DFT results

GFN1-xTB (tight binding) predicts that Mo1 S2 Se2 W1 (space group P-6m2) (remark: doubtful: it relaxed to a cell whose proportions differ from the given one's by over 8%) has a unit cell volume of 109.0 Å³, a number of formula units Z of 1 and a volume per atom of 18.17 Å³. HSE06 predicts that ordered Ba2Hf0.5Zr0.5O4 (space group Cmmm) has a unit cell volume of 466.4 Å³ and a number of atoms in the cell of 28. Stillinger-Weber (force field) gives Hg4 S3 Te3 Zn2 (space group Pm) a unit cell volume of 325.5 Å³, a number of formula units Z of 1 and a volume per atom of 27.12 Å³. r2SCAN predicts that Cu2 F4 S2 Sr3 (space group R-3m) has a unit cell volume (hexagonal axes) of 570.2 Å³, a number of atoms in the cell of 33 and a volume per atom of 17.28 Å³. vdW-DF2 gives Cs3H2F (space group Fmmm) a unit cell volume of 754.8 Å³, a number of atoms in the cell of 24 and a volume per atom of 31.45 Å³. PET-OMAD-S (machine-learned potential) predicts that Pt5InGe (space group P4/mmm) has a unit cell volume of 112.6 Å³, a number of formula units Z of 1 and a volume per atom of 16.08 Å³. PBEsol predicts that Se2 Sr1 (space group C2/c) has a unit cell volume of 336.7 Å³, a number of atoms in the cell of 12 and a volume per atom of 28.06 Å³. LDA gives Ge2 Mg1 O6 Zn1 (space group R3) a unit cell volume (hexagonal axes) of 289.6 Å³ and a number of formula units Z of 3.